DFT results

When RbBrCl2 (P63/mmc) is calculated with rSCAN, the unit cell volume (8 atoms) is 358.4 Å³. We ran r²SCAN+D3(BJ) on trigonal Ti₂SSeTe₂ (P3m1, no. 156) and found that its cell volume V is 143.4 Å³ and its number of formula units Z is 1. We ran PBEsol on orthorhombic VTiO$_{4}$ (#51) and found that its unit cell volume is 131.3 Å³, its number of atoms in the cell is 12 and its volume per atom is 10.94 Å³. When NaLaTi2S6 (Amm2) is calculated with rSCAN, the conventional cell volume is 433.5 Å³, the number of formula units Z is 2 and the volume per atom is 21.67 Å³. When tetragonal Ni$_{6}$TiGe (#123) is calculated with PBEsol, the volume of the conventional unit cell (8 atoms) is 88.82 Å³ and the volume per atom is 11.10 Å³. When rhombohedral InLu$_{3}$O$_{6}$ (#146) is calculated with r2SCAN, the unit cell volume (hexagonal axes, 30 atoms) is 402.3 Å³ and the volume per atom is 13.41 Å³. When Mo2WN3 (P-6m2) is calculated with r2SCAN, the conventional cell volume (Z = 1) is 60.84 Å³. We ran MACE-MPA-0 (machine-learned potential) on wurtzite SiGe (P63mc) and found that its volume of the conventional unit cell is 87.49 Å³ and its number of formula units Z is 2. When triclinic SnGa$_{3}$Ca$_{4}$Ba$_{4}$ (#1) is calculated with PBEsol, the cell volume V (12 atoms) is 415.8 Å³ and the volume per atom is 34.65 Å³. When orthorhombic Zn$_{3}$HgSeS$_{3}$ (#25) is calculated with PBEsol, the cell volume V is 171.0 Å³ and the number of formula units Z is 1. When monoclinic Sr$_{2}$V$_{2}$O$_{7}$ (strontium pyrovanadate) (#12) is calculated with r2SCAN, the volume of the unit cell is 361.7 Å³ and the number of atoms in the cell is 22. We ran BEEF-vdW on Hf2PdSi2 (Immm) and found that its unit cell volume is 167.3 Å³ and its number of formula units Z is 2. We ran r2SCAN on tetragonal Hf$_{2}$As$_{3}$ (#129) and found that its volume of the conventional unit cell is 197.7 Å³ and its number of formula units Z is 2. When tetragonal In$_{4}$SbTe$_{3}$ (#139) is calculated with r²SCAN+rVV10, the volume of the conventional unit cell (16 atoms) is 464.6 Å³ and the volume per atom is 29.04 Å³. We ran PET-OMat-S+D3(BJ) (machine-learned potential) on orthorhombic PtCs$_{2}$SSe (#44) and found that its volume of the conventional unit cell is 301.0 Å³ and its number of atoms in the cell is 10. When paraelectric lithium niobate is calculated with SevenNet-l3i5 (machine-learned potential), the unit cell volume (hexagonal axes) is 334.4 Å³ and the number of formula units Z is 6.